First-principles data

* CaScO(AsO4) [C2/c], (110) surface, ending in O over CaOAs, from the bulk band edges: HSE06 surface IP 8.03 eV
* silicon disulfide(001) [P2₁/c, No. 14], outermost layer 2 S, subsurface S, from the bulk band edges: HSE06 surface IP 7.10 eV